[DFT-r2SCAN] BaIn2 in Imma: enthalpy of formation = -0.65 eV/atom
[DFT-r2SCAN] Ta2NbPt3 in Pmma: bulk modulus B0 = 260 GPa
[DFT-HSE06] ScAgTe2 in R3m, neutral Ag_Te center (4-fold site), 28-atom host supercell, chemical potentials taken from the elemental phases (remark: doubtful: it includes the strain energy of another functional's geometry): energy of formation = 3.65 eV
[vdW-DF-cx] Hf2Te in C2/m: cell volume per atom = 23.3 A^3/atom
[DFT-r2SCAN] Y2MoO5 in Pnma: enthalpy of formation = -3.11 eV/atom
[r2SCAN+rVV10 with HSE06 band edges] CsCdBr3 in P63/mmc, In on Cd's site, in the growth that favours it most (remark: further charges may be stable): formation energy in the +1 charge state with the Fermi level at the valence band maximum = -2.06 eV, formation energy in the 0 charge state with the Fermi level at the valence band maximum = 0.71 eV, formation energy in the -1 charge state with the Fermi level at the valence band maximum = 3.33 eV
[r2SCAN+U] SrLaNiO4 in Cmcm, at 300 K: median mean free path Λ of thermal energy carriers = 9.2 nm, median heat-carrier speed = 3.3 km/s, median phonon lifetime (heat-carrying modes) = 2.9 ps
[DFT-PBEsol] Rb2NaLaF6(1 0 0) in I4/m, 12.7 Å thick film: surface energy γ = 0.43 J/m^2
[DFT-r2SCAN] Gd2Re3B6(0 0 1) in C2/c, terminated by Gd over B and, on the other side, terminated by Re over Gd: surface energy averaged over both terminations = 2.71 J/m^2, mean direction-averaged surface stress (tensile positive) = 1.7 N/m
[DFT-r2SCAN] HfZrMn2Fe2P4 in C222: computed band-gap energy = 0.00 eV
[r2SCAN+U] FeBO3 in P6_3/mmc: principal component of the electric field gradient at the iron site = -1.15 ×10²¹ V/m², ηQ(Fe) = 0.04, principal component of the electric field gradient at the boron site = 2.89 ×10²¹ V/m², ηQ(B) = 0.01, B NQCC (absolute value) = 2.84 MHz, highest nuclear quadrupole resonance frequency of boron = 1.42 MHz
[r2SCAN+rVV10] Rb2MgGeTe4 in I-42m: VB1–VB2 splitting = 0.00 eV
[r2SCAN+U shifted to the HSE06 gap] ZnCoF5 in P2_1/c: optical absorption edge at 1 μm⁻¹ (direct transitions only) = 4.18 eV, computed absorption onset relative to the band gap = 0.03 eV, optical absorption edge at 10 μm⁻¹ (direct transitions only) = 4.76 eV, α at 589 nm (direct transitions only) = 0.00 per μm, ideal PCE at 0.5 μm absorber thickness (direct transitions only) = 0.0 %
[DFT-r2SCAN] La8Ir5Ag in I-4 (remark: metallic, and in good metals electrons carry most of the heat): B/G = 3.99, longitudinal acoustic velocity = 2.99 km/s, shear sound velocity = 1.30 km/s, vm = 1.46 km/s, Debye temperature θD = 146 K, minimum lattice contribution to the thermal conductivity = 0.35 W m-1 K-1
[DFT-HSE06] sulvanite-type Cu3TaS4, Mg_Cu center (remark: further charges may be stable): trap level Et − Ev (0/1+) = 2.22 eV, trap depth Ec − Et (0/1+) = 0.70 eV
[r2SCAN with spin–orbit coupling] BaSrMgTe3 in Pnma: hole-band spin splitting = 0.00 meV, linear-in-k valence-band spin-splitting parameter = 0.00 eV Å, conduction-electron spin splitting = 0.00 meV, conduction-band spin-splitting coefficient α = 0.00 eV Å
[r2SCAN+rVV10] Sb2AsSe2 in C2/m, 121Sb Mössbauer spectrum: average Mössbauer isomer shift (IS) referenced to InSb = -4.89 mm/s
[LAK] InGaO3 II: computed lowest direct band-gap energy E_dir = 2.768 eV; vs expt.: InGaO3 (β-Ga2O3 type, C2/m): band gap = 3.3 eV (approximate)
[r2SCAN+rVV10] Pnma ZrPtGe(100) on Cmcm ScGe2(010): ideal work of separation = 4.20 J/m^2, minimum interfacial distance = 2.48 Å, contact potential difference V_CPD = -1.51 eV
[DFT-r2SCAN] VCrB4 in Immm: imaginary part of the interband dielectric function at 3 eV = 12, imaginary part of the interband dielectric function at 5 eV = 8.3
[DFT-r2SCAN] Ba2CrS4 in Pnma, (001) surface: surface IP = 3.91 eV
[HSE06 with spin–orbit coupling] Sn2TeSe6 in C2/m: Seebeck coefficient along the maximum-conductivity direction at zero doping and T = 300 K = -506 μV/K, Seebeck coefficient along the maximum-conductivity direction at zero doping and T = 600 K = -274 μV/K, Seebeck coefficient along the maximum-conductivity direction at zero doping and T = 900 K = -189 μV/K, thermoelectric power of the undoped crystal along its second-best conducting axis at room temperature = 262 μV/K, thermoelectric power of the undoped crystal along its second-best conducting axis at 600 K = 88 μV/K, thermoelectric power of the undoped crystal along its second-best conducting axis at 900 K = 33 μV/K
[DFT-r2SCAN] IrZn8 in I4/mmm: C_abs/V of a small sphere in water (400–700 nm) = 15 μm²/μm³, C_abs/V of a small sphere in water (700–1350 nm) = 3.1 μm²/μm³
[DFT-r2SCAN] Fe2NiPt6 in Fmmm: principal component of the electric field gradient at the iron site = -1.71 ×10²¹ V/m², ηQ(Fe) = 0.22, principal component of the electric field gradient at the nickel site = 1.54 ×10²¹ V/m², ηQ(Ni) = 0.20, Ni NQCC (absolute value) = 6.02 MHz, highest nuclear quadrupole resonance frequency of nickel = 3.03 MHz